| compound | space group | method | result |
|---|---|---|---|
| BO8Pb4V | P2_1/c | DFT-r2SCAN | m* of holes at 9° from the a-axis 2.1 m_0; hole effective mass along b 5.8 m_0; hole eff. mass (9° from ab-plane normal) 6.4 m_0 |
| AlAsO3 | R-3 | r²SCAN+rVV10 | hole effective mass mh* in the (001) plane 0.97 m_0; c-axis hole effective mass 2.8 m_0 |
| F3In | Pnma | DFT-r2SCAN | hole effective mass along b 1.8 m_0; c-axis hole effective mass 26 m_0 |
| CsGaO8Se2 | C2/m | DFT-r2SCAN | hole effective mass along b 1.6 m_0; m* of holes at 7° from the a-axis 9.1 m_0 |
| Sr2BiIrO6 | R-3 | DFT-r2SCAN | hole effective mass mh* in the (001) plane 1.9 m_0; c-axis hole effective mass 7.2 m_0 |
| ordered K1.5Na0.5OsO4 | P-3m1 | DFT-r2SCAN | hole effective mass mh* in the (001) plane 9.5 m_0; c-axis hole effective mass 41 m_0 |
| AgO6Sr5 | C2/m | DFT-r2SCAN | hole effective mass along [10−1] 0.64 m_0; hole effective mass along [101] 39 m_0; hole effective mass along b 48 m_0 |
| C16H12F5NO2 | P2_1 | r²SCAN+rVV10 | mh* along a 4.8 m_0; hole effective mass along b 21 m_0 |
| Cs2Se3Zr | Cmcm | r²SCAN+rVV10 | c-axis hole effective mass 0.22 m_0; hole effective mass along b 2.8 m_0; mh* along a 24 m_0 |
| F7NbPb | P2_1/m | DFT-r2SCAN | hole effective mass along a direction 6° from [10−1] 1.5 m_0; hole effective mass along a direction 25° from [101] 3.9 m_0; hole effective mass along b 5.7 m_0 |
| Ho2Si4CN6 | P21/c | DFT-r2SCAN | m* of holes at 4° from the a-axis 1.5 m_0; hole effective mass along b 2.0 m_0; hole eff. mass (4° from ab-plane normal) 11 m_0 |
| C4H8CuN4O8 | C2/c | r²SCAN+rVV10 | c-axis hole effective mass 4.0 m_0 |
| Cl2Cs2I4Ta | C2/m | r²SCAN+rVV10 | hole effective mass along b 3.5 m_0; hole effective mass along a direction 15° from [101] 5.7 m_0; hole effective mass along a direction 23° from [10−1] 33 m_0 |
| NpRb3Se4 | P2/c | r²SCAN+rVV10 | c-axis hole effective mass 1.8 m_0 |
| AgO4RbS | P31c | DFT-r2SCAN | hole effective mass mh* in the (001) plane 2.7 m_0 |
| Br8OPu2 | Immm | r²SCAN+rVV10 | mh* along a 3.6 m_0; hole effective mass along b 15 m_0; c-axis hole effective mass 16 m_0 |